DFT results

According to DFT (r2SCAN), GeNb2O5 (space group P1) has a cell volume (Z = 10) of 1192 Å³ and a volume per atom of 14.90 Å³.

According to DFT (r2SCAN), TcPd9CAs (space group Pmmm) has a conventional cell volume (Z = 1) of 178.1 Å³ and a volume per atom of 14.84 Å³.

At the r2SCAN+rVV10 level, LiSn2Te3 (space group P-3m1) shows a unit cell volume of 172.1 Å³, a number of formula units Z of 1 and a volume per atom of 28.68 Å³.

According to r2SCAN+rVV10, C2S (space group Imma) has a cell volume V (Z = 8) of 692.2 Å³ and a volume per atom of 12.36 Å³.

At the DFT (r2SCAN) level, marcasite-type ruthenium diantimonide shows a volume of the conventional unit cell (Z = 2) of 129.2 Å³.

At the DFT (PBEsol) level, LuAP (space group R-3c) shows a cell volume V (hexagonal axes, 30 atoms) of 295.6 Å³ and a volume per atom of 9.854 Å³.

According to SevenNet-l3i5 (machine-learned potential), CaPbCu4O6 (space group P21/m) has a unit cell volume of 323.7 Å³ and a number of formula units Z of 2.

At the DFT (PBEsol) level, AuAg (space group R-3m) shows a volume of the unit cell (hexagonal axes, Z = 3) of 100.8 Å³.

At the r2SCAN+rVV10 level, Bi3In3S8 (space group R-3m) shows a cell volume (hexagonal axes) of 1112 Å³ and a number of atoms in the cell of 42.

At the r2SCAN+D3(BJ) level, W2Se3Te (space group P-6m2) shows a cell volume of 260.0 Å³ and a number of formula units Z of 2.

At the DFT (PBE) level, HgCdSTe (space group R3m) shows a volume of the unit cell (hexagonal axes) of 754.3 Å³, a number of atoms in the cell of 24 and a volume per atom of 31.43 Å³.

At the r2SCAN+U level, FeMo2O4 (space group I41/amd) shows a unit cell volume of 341.0 Å³, a number of formula units Z of 4 and a volume per atom of 12.18 Å³.

At the PBE+D3(BJ) level, In3GaSe4 (space group Pm) shows a unit cell volume of 224.0 Å³, a number of formula units Z of 1 and a volume per atom of 28.00 Å³.

At the SevenNet-l3i5+D3(BJ) (machine-learned potential) level, KLaZr2O6 (space group C2/m) shows a unit-cell volume of 380.3 Å³ and a number of atoms in the cell of 20.

According to DFT (PBEsol), ordered Hf0.5Ti0.5Si1.5Ge0.5 (space group Cm) has a conventional cell volume (24 atoms) of 367.6 Å³ and a volume per atom of 15.32 Å³.

According to DFT (r2SCAN), ZrIn2Ga (space group I4/mmm) has a unit cell volume of 165.0 Å³ and a number of formula units Z of 2.

At the PET-OMAD-S (machine-learned potential) level, B2PN (space group Cm) shows a conventional cell volume of 138.3 Å³ and a number of formula units Z of 4.

According to DFT (PBEsol), BaSrCaFeSe6 (space group P42/mmc) has a unit-cell volume of 514.0 Å³ and a number of atoms in the cell of 20.

According to SevenNet-l3i5 (machine-learned potential), LaLu3O4Cl4 (space group I4mm) (remark: doubtful: it relaxed to a cell whose proportions differ from the given one's by over 8%) has a unit-cell volume of 421.2 Å³ and a number of formula units Z of 2.

According to r2SCAN-L, SrPd2SnP (space group I4mm) has a unit cell volume (Z = 2) of 209.2 Å³.

According to DFT (r2SCAN), SrAlCH (space group P3m1) has a conventional cell volume (Z = 1) of 56.12 Å³ and a volume per atom of 14.03 Å³.

At the DFT (LDA) level, LaCuTi2O6 (space group P4/mmm) shows a unit cell volume (Z = 1) of 111.5 Å³ and a volume per atom of 11.15 Å³.

At the DFT (PBEsol) level, LaHgO6I (space group P312) shows a volume of the unit cell of 133.4 Å³ and a number of atoms in the cell of 9.

At the rev-vdW-DF2 level, Hg2PdF4 (space group Immm) shows a unit cell volume (Z = 2) of 256.2 Å³.

At the SevenNet-l3i5 (machine-learned potential) level, MgGeO2 (space group R-3m) shows a unit-cell volume (hexagonal axes) of 138.2 Å³ and a number of atoms in the cell of 12.

At the DFT (PBE) level, KLaTi2O6 (space group I-42m) shows a volume of the unit cell of 242.9 Å³ and a number of formula units Z of 2.

According to r2SCAN+rVV10, HoBiS3 (space group Pnma) has a unit-cell volume of 455.6 Å³, a number of formula units Z of 4 and a volume per atom of 22.78 Å³.

According to DFT (r2SCAN), CZGS (space group Ama2) has a volume of the unit cell of 593.1 Å³, a number of formula units Z of 4 and a volume per atom of 18.53 Å³.

According to DFT (r2SCAN), SrMgAu2In2 (space group P-3m1) has a unit cell volume (Z = 1) of 145.7 Å³ and a volume per atom of 24.29 Å³.

According to DFT (r2SCAN), Ag4Sn2S2TeSe3 (space group P1) has a cell volume V of 329.5 Å³ and a number of formula units Z of 1.

At the CHGNet 0.3.0 (machine-learned potential) level, alpha-germanium shows a cell volume V (8 atoms) of 190.9 Å³.

At the DFT (PBEsol) level, Pt2NiPdAu2Ga2 (space group P4mm) shows a unit cell volume (Z = 1) of 116.5 Å³ and a volume per atom of 14.56 Å³.